DFT results

- GeSe4Ti (#36): r²SCAN+rVV10 electron mass within layers 0.66 m_e, electron density of states mass 1.5 m_e, effective density of conduction states at 300 K 4.5e+19 per cm³, distance to the next conduction band 0.00 eV, hole mass 0.59 m_e, hole mass within layers 0.51 m_e